Computed values

r²SCAN predicts that Co5Al3 in Cmmm has a magnetic moment per formula unit of 5.97 μB.
r²SCAN gives CoTa2O6 in P42/mnm (remark: other calculations of this phase find no net moment) a magnetic moment of 3.00 μB per formula unit.
r²SCAN gives Ba2CdIrO6 in Fm-3m a magnetic moment of 0.00 μB/formula unit.
HSE gives HfNb2V3N6 in P312 (remark: doubtful; another spin order may be lower) a magnetic moment of 0.88 μB/formula unit.